Computed values

crystal & space group & system & method & remark & result & observed \\
\hline
ordered CdS₀.₅Se₀.₅ & I4₁/amd, No. 141 & -1.5% (001) biaxial strain & LDA & - & electronic density of states near the Fermi level (within about 0.2 eV) 0.262 states/eV per atom; strain-induced change in total energy 4.834 meV per atom; average in-plane normal stress (+ tensile, − compressive) -2.599 GPa & - \\
CrTa₆C₃S₆ & C2/m, No. 12 & - & r²SCAN & - & ⟨V_Bader⟩(Cr) 10.2 Å^3; ⟨V_Bader⟩(Ta) 11.6 Å^3; ⟨V_Bader⟩(C) 11.8 Å^3; ⟨V_Bader⟩(S) 21.6 Å^3 & - \\
ordered K₀.₅Na₀.₅F & R3̄m, No. 166 & - & r²SCAN & - & K 3p electron count per atom (filled states) 6.0; DOS-weighted average of E − E_VBM over occupied K 3p states -9.79 eV; F 2p electron count per atom (filled states) 5.8; DOS-weighted average of E − E_VBM over occupied F 2p states -0.46 eV & - \\
lithium aluminum disulfide & R3m, No. 160 & - & GGA-PBEsol & - & lowest Γ-point phonon frequency excluding acoustic modes (imaginary reported as negative) 139.4 1/cm; direction-averaged optical dielectric constant 5.321; onset energy of strong light absorption (abs. coeff. 10/μm) 4.261 eV; R at 589 nm 19.74 %; refractive index at 589 nm 2.599; extinction coefficient k at 589 nm 0.000 & - \\
NbPd₂Al & P4/mmm, No. 123 & pressure: 8 GPa & HSE & - & electronic density of states near the Fermi level (within about 0.2 eV) 0.467 states/eV per atom; mean carrier speed at the Fermi energy 5.733 10⁵ m/s & - \\
Hf₂Sn & I4/mmm, No. 139 & - & GGA-PBEsol & - & lowest Γ-point phonon frequency excluding acoustic modes (imaginary reported as negative) 145.8 1/cm; 300 K lattice-scattering resistivity in the basal plane 53.90 micro-ohm cm; phonon-induced electrical resistivity in the c direction at room temperature 25.42 micro-ohm cm; λe-ph 0.285; electron mean free path at room temperature 9.457 nm & - \\
Sr₃LaV₃O₁₂ & Cm, No. 8 & - & r²SCAN & - & heat of formation -3.14 eV/atom & - \\
CuAlI4 & P-42c & - & r2SCAN+rVV10 & - & volumetric mass density 4.70 g/cc; formation energy ΔEcp relative to the most competing phases -23 meV per atom; cohesive energy (E_coh) 2.86 eV/atom & - \\
TaZr₂Se₆ & P3̄m1, No. 164 & - & r2SCAN+D3(BJ) & - & lowest Γ-point phonon frequency excluding acoustic modes (imaginary reported as negative) 21.04 1/cm & - \\
YAB (yttrium aluminum borate) & R32, No. 155 & - & r²SCAN & - & modulus of rigidity (G) 91.6 GPa; elastic modulus (E) 239 GPa; Poisson's ratio (μ) 0.31; volumetric mass density 3.74 g/cc; bulk modulus B 196 GPa; universal elastic anisotropy (AU) 0.79 & density = 3.7 g/cm³ \\
amorphous aluminum lanthanum tantalum oxide (La/(Al+La+Ta) = 0.33, Ta/(Al+La+Ta) = 0.16) & - & - & r2SCAN+rVV10 & a learned potential made the glass & Cahill-Watson-Pohl minimum thermal conductivity at room temperature 0.92 W m-1 K-1; high-temperature k_min from the Cahill model 1.0 W m-1 K-1; compressional wave velocity 5.11 km s⁻¹; shear sound velocity 2.65 km s⁻¹ & - \\
AgNi₅ & Pmmm, No. 47 & constrained to the AgCu₅ lattice & MACE-MPA-0 (machine-learned potential) & without LO-TO splitting & ω_max(Γ) 220 1/cm & - \\